Ni2Ge in P63/mmc by PET-OMat-S (machine-learned potential) → unit cell volume (Z = 2) 71.08 Å³, volume per atom 11.85 Å³
PdNiSi in Amm2, no. 38 by PBEsol → unit cell volume 225.3 Å³, number of formula units Z 6
Pd4Ni4Sn3Ge in Cm, no. 8 by HSE06 (remark: doubtful: it relaxed to a cell whose proportions differ from the given one's by over 8%) → unit cell volume 365.0 Å³, number of formula units Z 2
Pb4S2SeTe in P4mm, no. 99 by PBEsol → unit cell volume (8 atoms) 228.7 Å³
Fe3Pt2PdNi6 in Pmm2, no. 25 by MACE-MPA-0 (machine-learned potential) → unit cell volume 150.0 Å³, number of atoms in the cell 12, volume per atom 12.50 Å³
γ-nickel orthosilicate by PBEsol → unit cell volume 515.6 Å³, number of atoms in the cell 56, volume per atom 9.208 Å³
Ba2MgTeO6 in Fm-3m, no. 225 by HSE06 → unit cell volume (40 atoms) 535.6 Å³
Ca2Zn3O5 in Immm by PBE → conventional cell volume (Z = 2) 247.4 Å³
Ru3AgNi2 in P3m1 by AM05 → unit cell volume 77.91 Å³, number of atoms in the cell 6, volume per atom 12.98 Å³
Li3BaF5 in R3m by r2SCAN → conventional cell volume (hexagonal axes, Z = 6) 618.3 Å³, volume per atom 11.45 Å³
Mg2PtZn in P63/mmc, no. 194 by SevenNet-0 (machine-learned potential) → cell volume V 143.2 Å³, number of atoms in the cell 8
B2 ScCu by HSEsol → volume of the conventional unit cell (Z = 1) 33.66 Å³
TlNiAlF6 in P312, no. 149 by r2SCAN → unit cell volume 137.3 Å³, number of formula units Z 1
La2Pd2GeAs in P-6m2 by PET-OMAD-S (machine-learned potential) → volume of the unit cell (Z = 1) 131.6 Å³
Ti3N2 in Immm, no. 71 by PBEsol → cell volume V (10 atoms) 111.2 Å³
silver(II) fluoride in I41/a, no. 88 by r2SCAN → unit cell volume 504.7 Å³, number of atoms in the cell 24
ordered Mg0.5Zn0.5Se in P3m1, no. 156 by PBE → unit cell volume (4 atoms) 100.9 Å³, volume per atom 25.22 Å³
Hf2S3Se in Cm by rVV10 → cell volume 282.4 Å³, number of atoms in the cell 12
NbWCN in Pm, no. 6 by r2SCAN → volume of the unit cell 103.0 Å³, number of formula units Z 2
CsK3Zn2H8 in P-3m1, no. 164 by r2SCAN → unit cell volume 277.6 Å³, number of formula units Z 1
In8Pb3 in C2/m, no. 12 by r2SCAN → conventional cell volume 611.4 Å³, number of atoms in the cell 22
calcium tellurate in P2/c, no. 13 by r2SCAN → volume of the unit cell 157.8 Å³, number of formula units Z 2
Cu6ZnSn in P-6m2, no. 187 by r2SCAN → unit cell volume (8 atoms) 103.7 Å³
Rh2Ge3Te3 in Cc, no. 9 by r2SCAN+rVV10 → cell volume V 705.6 Å³, number of formula units Z 4
Ti4PdSb in I422, no. 97 by r2SCAN → unit-cell volume (Z = 2) 216.8 Å³
SnGeSe2 in Pmc21, no. 26 by rVV10 → unit cell volume 215.4 Å³, number of formula units Z 2
Ti2ZrVGe2 in P-4m2, no. 115 by PBEsol → conventional cell volume (6 atoms) 97.94 Å³
ZrFeH6 in F-43m, no. 216 by r2SCAN → volume of the conventional unit cell 238.4 Å³, number of atoms in the cell 32
AgIn in C2/m, no. 12 by PET-OMat-S (machine-learned potential) → cell volume 86.66 Å³, number of atoms in the cell 4, volume per atom 21.66 Å³
CaGaAlS4 in Cmcm by HSE06 → unit-cell volume 640.8 Å³, number of formula units Z 4
B2 AlIr in Pm-3m, no. 221 by LAK → cell volume 27.06 Å³, number of formula units Z 1
Am2SiO4(CO3) in P-1, no. 2 by r2SCAN → cell volume V 269.5 Å³, number of formula units Z 2